{"formula": "tetragonal Tb2Pd4AsP3", "sg": "P4mm, #99", "xc": "r2SCAN meta-GGA", "unit cell volume [Å³]": 169.8, "number of formula units Z": 1}
{"formula": "orthorhombic BaSrZr2O6", "sg": "Imm2, #44", "xc": "rigid-ion Morse (force field)", "unit cell volume [Å³]": 290.5, "number of formula units Z": 2}
{"formula": "chalcopyrite CdGeP2", "sg": "I-42d", "xc": "r2SCAN meta-GGA", "unit cell volume [Å³]": 359.5, "number of formula units Z": 4, "volume per atom [Å³]": 22.47}
{"formula": "Fe3Co", "sg": "P4/mmm", "xc": "DFT (PBEsol)", "cell volume (4 atoms) [Å³]": 43.90}